{"formula": "Pd3NiCa2Sb4", "sg": "P-4m2", "xc": "DFT-r2SCAN", "absorption of a small sphere in water (400 to 700 nm) [μm²/μm³]": 27, "absorption of a small sphere in water (700 to 1350 nm) [μm²/μm³]": 6.8}
{"formula": "TiBaN2", "sg": "P4/nmm", "xc": "DFT-r2SCAN", "remark": "without LO-TO splitting", "top optical phonon [cm⁻¹]": 798}
{"formula": "K3Pu3SbSe8", "sg": "R-3m", "xc": "r2SCAN+rVV10", "quadrupole coupling size (Sb) [MHz]": 55.1, "highest NQR line (Sb) [MHz]": 16.5}
{"formula": "PbCaO2", "sg": "Pnma", "case": "at 8 GPa", "xc": "DFT-r2SCAN", "volume [Å³ per atom]": 15}
{"formula": "LiNaSe", "sg": "Pnma", "case": "free holes", "xc": "r2SCAN + SOC", "Seebeck coefficient at 900 K (doping 1e+18 per cm³) [μV/K]": 733, "Seebeck coefficient at 900 K (doping 1e+19 per cm³) [μV/K]": 535, "Seebeck coefficient at 900 K (doping 1e+20 per cm³) [μV/K]": 340, "Seebeck coefficient at 900 K (doping 1e+21 per cm³) [μV/K]": 162}
{"formula": "zinc-blende aluminum arsenide", "sg": "F-43m", "xc": "revTPSS", "longitudinal speed of sound [km/s]": 5.83, "transverse speed of sound [km/s]": 3.34, "Debye temperature [K]": 386, "lab value": "longitudinal speed of sound 5.7 km/s (approximate, derived from GaAs/AlAs superlattice line frequencies with elastic model, along growth axis, Raman folded acoustic phonons), Debye temperature 416 K (single crystal)"}
{"formula": "ZnNi6Hf", "sg": "P-6m2", "xc": "r2SCAN+rVV10", "volume [Å³ per atom]": 12}
{"formula": "TaTiCa2O6", "sg": "P21/m", "xc": "r2SCAN+U", "energy above hull [meV/atom]": 0.0, "density [g/cm³]": 5.64, "formation energy with spin-orbit coupling [eV/atom]": -3.392}